Computed values

LaP7 (P2_1/c) | DFT-r2SCAN | energy above the convex hull: 0.0 meV per atom | E_coh: 3.98 eV/atom | density: 3.57 g/cm^3; vs observed: density = 3.67 g/cm³ (single crystal, X-ray diffraction)
C17H15N3OS (P-1) | r2SCAN+rVV10 | energy above the convex hull: 220 meV per atom | E_coh: 5.07 eV/atom | density: 1.51 g/cm^3
Sc2Ir6P (Fm-3m) | DFT-r2SCAN | plasma energy: 3.69 eV | rms Fermi velocity ⟨v_F²⟩^(1/2): 4.37 ×10⁵ m/s | ρ0λ product: 16.2 ×10⁻¹⁶ Ω m²
Dy2InGe2 (P4/mbm) | DFT-r2SCAN | elastic constant C11: 105 GPa | elastic constant C12: 56.0 GPa | elastic constant C13: 55.9 GPa | elastic constant C33: 142 GPa | elastic constant C44: 55.2 GPa | elastic constant C66: 22.8 GPa
Cr2V3S4 (Cm) | DFT-r2SCAN | net magnetic moment μ: 0.00 μB/atom
Ca2ZnSn2 (C2/m) | DFT-r2SCAN | elastic constant C11: 81.4 GPa | elastic constant C12: 30.5 GPa | elastic constant C13: 24.7 GPa | elastic constant C22: 85.6 GPa | elastic constant C23: 24.9 GPa | elastic constant C33: 92.4 GPa
Co5Al2SiB2 (P4/mbm) | DFT-r2SCAN | magnetisation μ0M: 0.18 T | spin polarization P at the Fermi energy: 43 %
Hf3NiIr2GaAl2 (Amm2) | DFT-r2SCAN | first-neighbor distance r(Ni–Al): 2.46 Å | first-neighbor distance r(Ni–Ga): 2.48 Å | first-neighbor distance r(Ir–Al): 2.72 Å | first-neighbor distance r(Hf–Ir): 2.74 Å
BaWO2F4 (P2/c) | DFT-r2SCAN | electron DOS effective mass: 11 mₑ | effective conduction band density of states (300 K): 9.5e+20 per cm³ | CB1–CB2 separation: 0.00 eV | hole effective mass: 33 mₑ | mh* (DOS): 13 mₑ | effective valence band density of states (300 K): 1.2e+21 per cm³
TaS2/ML WSi2N4 | r2SCAN+rVV10 with HSE06 band edges (remark: this method failed a lab check: a barrier's change between two contacts, against spectra) | barrier height ΦBn: 2.37 eV | barrier height ΦBp: 0.324 eV
CdI (P6_3/mmc) | r2SCAN+rVV10 | E_f: -0.48 eV/atom
ZnFeCr4O8 (F-43m) | DFT-r2SCAN (remark: the magnetic order is undecided) | net magnetic moment μ: 0.14 μB/atom
BiInF6 (R-3) | PET-MAD-S 1.6 (machine-learned potential) (remark: doubtful: it relaxed to a cell whose proportions differ from the given one's by over 8%) | incompressibility: 17 GPa
Li2TeI6 (R-3) | DFT-HSE06 | calculated band gap: 2.57 eV
ScAg2Ga (F-43m) | DFT-r2SCAN | volume-normalised absorption cross-section of a small spherical particle in water over 400–700 nm: 21 μm²/μm³ | volume-normalised absorption cross-section of a small spherical particle in water over 700–1350 nm: 5.2 μm²/μm³
FrNa4Hg3F12 (Im-3) | DFT-HSE06 | max abs(m) in Hg atomic spheres: 0.11 μ_B